First-principles data

## Tl2SnAs2S6 (P-3)
r2SCAN and r2SCAN+rVV10 results
optical permittivity ε_opt: 7.73
ionic dielectric constant ε_ion: 9.27
refractive index (RI): 2.78
n_max − n_min: 0.268
R (below Eg): 0.222
electronic polarisability: 45.7 Å³ per formula unit

## ZnS (P3m1)
r2SCAN results
optical permittivity ε_opt: 5.42
ionic dielectric constant ε_ion: 3.08
refractive index (RI): 2.33
n_max − n_min: 0.006
R (below Eg): 0.159
electronic polarisability: 5.57 Å³ per formula unit
expt.: ZnS (phase not stated): electronic permittivity = 5.17, refractive index = 2.3 (at 1000 nm); ZnS (wurtzite, P63mc): size of the birefringence = 0.02

## Ca6Ni5O15 (P21)
HSE06 results
optical permittivity ε_opt: 5.19
refractive index (RI): 2.28
n_max − n_min: 0.589
R (below Eg): 0.152
electronic polarisability: 41.2 Å³ per formula unit

## Ca2O2F2 (#12)
r2SCAN results
optical permittivity ε_opt: 2.58
ionic dielectric constant ε_ion: 5.12
refractive index (RI): 1.60
n_max − n_min: 0.080
R (below Eg): 0.054
electronic polarisability: 6.44 Å³ per formula unit

## orthorhombic AlHoO3
r2SCAN results
optical permittivity ε_opt: 3.82
ionic dielectric constant ε_ion: 12.2
refractive index (RI): 1.95
n_max − n_min: 0.035
R (below Eg): 0.104
electronic polarisability: 5.82 Å³ per formula unit

## Ag2HPO4 (P3112)
HSE06 results
optical permittivity ε_opt: 3.25
refractive index (RI): 1.80
n_max − n_min: 0.004
R (below Eg): 0.082
electronic polarisability: 10.2 Å³ per formula unit
expt.: Ag2HPO4 (phase not stated): refractive index = 1.8036 (single crystal, at 589 nm, in the basal plane, hexagonal, relative to air)

## Ba2ZnP2 (Cmc21)
r2SCAN and r2SCAN+rVV10 results
optical permittivity ε_opt: 8.76
ionic dielectric constant ε_ion: 8.46
refractive index (RI): 2.96
n_max − n_min: 0.221
R (below Eg): 0.245
electronic polarisability: 25.5 Å³ per formula unit

## AgZnF3 (R-3c)
HSE06 results
optical permittivity ε_opt: 2.66
refractive index (RI): 1.63
n_max − n_min: 0.008
R (below Eg): 0.057
electronic polarisability: 5.28 Å³ per formula unit

## YScW2N6 (yttrium scandium tungsten nitride) (#15)
HSE06 results
optical permittivity ε_opt: 6.18
refractive index (RI): 2.49
n_max − n_min: 0.152
R (below Eg): 0.182
electronic polarisability: 22.7 Å³ per formula unit

## defect chalcopyrite Ga2HgS4
r2SCANh results
optical permittivity ε_opt: 5.73
lowest optical phonon frequency at Γ: 55 cm^-1
maximum phonon frequency ω_max at Γ (with NAC): 395 cm^-1

## ScVF6 (scandium vanadium fluoride) (#225)
r2SCAN+U and HSE06 results
remark: has imaginary modes
optical permittivity ε_opt: 2.14
refractive index (RI): 1.46
n_max − n_min: 0.000
R (below Eg): 0.035
electronic polarisability: 8.10 Å³ per formula unit
ωLO,max: 703 cm^-1

## La3WO9B (#173)
r2SCAN results
optical permittivity ε_opt: 4.21
ionic dielectric constant ε_ion: 14.2
refractive index (RI): 2.05
n_max − n_min: 0.023
R (below Eg): 0.119
electronic polarisability: 23.4 Å³ per formula unit

## La2MgZrO6 (lanthanum magnesium zirconium oxide) (#14)
r2SCAN results
optical permittivity ε_opt: 4.39
ionic dielectric constant ε_ion: 23.3
refractive index (RI): 2.09
n_max − n_min: 0.045
R (below Eg): 0.125
electronic polarisability: 16.8 Å³ per formula unit

## AgCuAl2Te4 (silver copper aluminum telluride) (#82)
r2SCAN and r2SCAN+rVV10 results
optical permittivity ε_opt: 8.18
ionic dielectric constant ε_ion: 1.64
refractive index (RI): 2.86
n_max − n_min: 0.014
R (below Eg): 0.232
electronic polarisability: 38.5 Å³ per formula unit

## Zn2Sn3O8 (C2/m)
r2SCAN results
optical permittivity ε_opt: 3.94
ionic dielectric constant ε_ion: 7.76
refractive index (RI): 1.98
n_max − n_min: 0.129
R (below Eg): 0.109
electronic polarisability: 19.0 Å³ per formula unit

## W3MoS8 (tungsten molybdenum sulfide) (#187)
HSE06 results
optical permittivity ε_opt: 10.5
refractive index (RI): 3.24
n_max − n_min: 1.341
R (below Eg): 0.280
electronic polarisability: 39.4 Å³ per formula unit

## CrCaSi4O10 (#130)
HSE06 results
optical permittivity ε_opt: 2.61
refractive index (RI): 1.61
n_max − n_min: 0.015
R (below Eg): 0.055
electronic polarisability: 17.2 Å³ per formula unit

## RuOF (#84)
HSE06 results
optical permittivity ε_opt: 6.37
refractive index (RI): 2.52
n_max − n_min: 0.583
R (below Eg): 0.187
electronic polarisability: 5.30 Å³ per formula unit

## CuCoSnS4 (copper cobalt tin sulfide) (#74)
HSE06 results
optical permittivity ε_opt: 9.05
refractive index (RI): 3.01
n_max − n_min: 0.121
R (below Eg): 0.251
electronic polarisability: 21.7 Å³ per formula unit

## (VO)2F4·3H2O (#15)
r2SCAN+U+rVV10 and HSE06 results
optical permittivity ε_opt: 2.50
ionic dielectric constant ε_ion: 3.15
refractive index (RI): 1.58
n_max − n_min: 0.063
R (below Eg): 0.051
electronic polarisability: 12.4 Å³ per formula unit

## Ga2Mg2SeS4 (#164)
r2SCAN and r2SCAN+rVV10 results
optical permittivity ε_opt: 5.42
ionic dielectric constant ε_ion: 4.23
refractive index (RI): 2.33
n_max − n_min: 0.048
R (below Eg): 0.159
electronic polarisability: 26.3 Å³ per formula unit

## Sb2Te2O7 (#12)
r2SCAN and r2SCAN+rVV10 results
remark: has imaginary modes
optical permittivity ε_opt: 4.80
refractive index (RI): 2.19
n_max − n_min: 0.381
R (below Eg): 0.139
electronic polarisability: 23.4 Å³ per formula unit
ωLO,max: 784 cm^-1

## wolframite-type NbScO4 (#13)
r2SCAN results
optical permittivity ε_opt: 4.98
ionic dielectric constant ε_ion: 20.1
refractive index (RI): 2.23
n_max − n_min: 0.127
R (below Eg): 0.145
electronic polarisability: 9.51 Å³ per formula unit

## čejkaite (Na4UO11C3) (#9)
r2SCAN results
optical permittivity ε_opt: 2.65
ionic dielectric constant ε_ion: 4.24
refractive index (RI): 1.63
n_max − n_min: 0.156
R (below Eg): 0.057
electronic polarisability: 20.2 Å³ per formula unit
expt.: Na4UO11C3 (phase not stated): refractive index = 1.531 (at 589 nm, least principal value)